Calculated properties

Crystal  Symmetry  Method  Result
cubic Y-Au-In compound Y2AuIn  Fm-3m, #225  DFT-r2SCAN  Y 4d PDOS at EF (states/eV/Y atom) 0.74; Au 5d PDOS at EF (states/eV/Au atom) 0.088; In 5s PDOS at EF (states/eV/In atom) 0.025; In 5p PDOS at EF (states/eV/In atom) 0.19
hexagonal Mg4Pd2GeSi  P-6m2, #187  DFT-r2SCAN  Pd 4d PDOS at EF (states/eV/Pd atom) 0.16; Ge 4s PDOS at EF (states/eV/Ge atom) 0.040; Ge 4p PDOS at EF (states/eV/Ge atom) 0.48; Si 3p PDOS at EF (states/eV/Si atom) 0.52
tetragonal strontium rhodium germanide SrRh2Ge2  I4/mmm, #139  DFT-r2SCAN  Sr 4d PDOS at EF (states/eV/Sr atom) 0.20; Rh 4d PDOS at EF (states/eV/Rh atom) 0.27; Ge 4s PDOS at EF (states/eV/Ge atom) 0.031; Ge 4p PDOS at EF (states/eV/Ge atom) 0.21
Pd9InAl2  P4/mmm  DFT-r2SCAN  Pd 4d PDOS at EF (states/eV/Pd atom) 0.76; In 5s PDOS at EF (states/eV/In atom) 0.16; In 5p PDOS at EF (states/eV/In atom) 0.15; Al 3p PDOS at EF (states/eV/Al atom) 0.13
Ba3PdAu  C2/m  DFT-r2SCAN  Ba 5d PDOS at EF (states/eV/Ba atom) 0.73; Pd 4d PDOS at EF (states/eV/Pd atom) 0.083; Au 5d PDOS at EF (states/eV/Au atom) 0.024
cubic Gd-Tl compound GdTl3  Pm-3m, #221  DFT-r2SCAN  Gd 5d PDOS at EF (states/eV/Gd atom) 0.73; Gd 4f PDOS at EF (states/eV/Gd atom) 0.076; Tl 6s PDOS at EF (states/eV/Tl atom) 0.071; Tl 6p PDOS at EF (states/eV/Tl atom) 0.33
Fe5Al  Cmmm  DFT-r2SCAN  Fe 3d PDOS at EF (states/eV/Fe atom) 0.65; Al 3p PDOS at EF (states/eV/Al atom) 0.20
orthorhombic Zr2TiNiIr2Al3  Amm2, #38  DFT-r2SCAN  Zr 4d PDOS at EF (states/eV/Zr atom) 0.36; Ti 3d PDOS at EF (states/eV/Ti atom) 0.41; Ni 3d PDOS at EF (states/eV/Ni atom) 0.26; Ir 5d PDOS at EF (states/eV/Ir atom) 0.25; Al 3p PDOS at EF (states/eV/Al atom) 0.24
monoclinic molybdenum manganese boride Mo3MnB4  Pm, #6  DFT-r2SCAN  Mo 4d PDOS at EF (states/eV/Mo atom) 0.65; Mn 3d PDOS at EF (states/eV/Mn atom) 0.47; B 2p PDOS at EF (states/eV/B atom) 0.075
D03 YMg3  -  DFT-r2SCAN  Y 4d PDOS at EF (states/eV/Y atom) 1.04
monoclinic lanthanum bismuth nitride La4Bi3N2  C2/m, #12  r2SCAN+rVV10  La 5d PDOS at EF (states/eV/La atom) 0.21; La 4f PDOS at EF (states/eV/La atom) 0.059; Bi 6s PDOS at EF (states/eV/Bi atom) 0.007; Bi 6p PDOS at EF (states/eV/Bi atom) 0.85; N 2p PDOS at EF (states/eV/N atom) 0.13
tetragonal Ca-Ti-Nb-Ir compound CaTiNbIr2  I-4m2, #119  DFT-r2SCAN  Ca 3d PDOS at EF (states/eV/Ca atom) 0.29; Ti 3d PDOS at EF (states/eV/Ti atom) 0.78; Nb 4d PDOS at EF (states/eV/Nb atom) 0.86; Ir 5d PDOS at EF (states/eV/Ir atom) 0.21
Zr2Cr3Si  Cmcm  DFT-r2SCAN  Zr 4d PDOS at EF (states/eV/Zr atom) 0.76; Cr 3d PDOS at EF (states/eV/Cr atom) 0.62; Si 3p PDOS at EF (states/eV/Si atom) 0.17
Sc3NbN4  Cmmm  DFT-r2SCAN  Sc 3d PDOS at EF (states/eV/Sc atom) 0.22; Nb 4d PDOS at EF (states/eV/Nb atom) 0.77; N 2p PDOS at EF (states/eV/N atom) 0.095
orthorhombic Nd-Pt-Al compound NdPtAl  Pnma, #62  DFT-r2SCAN  Nd 5d PDOS at EF (states/eV/Nd atom) 0.83; Pt 5d PDOS at EF (states/eV/Pt atom) 0.17; Al 3p PDOS at EF (states/eV/Al atom) 0.50
Sc2Ru5ZnB2  P4/mbm  DFT-r2SCAN  Sc 3d PDOS at EF (states/eV/Sc atom) 0.34; Ru 4d PDOS at EF (states/eV/Ru atom) 1.29; Zn 3d PDOS at EF (states/eV/Zn atom) 0.061; B 2p PDOS at EF (states/eV/B atom) 0.24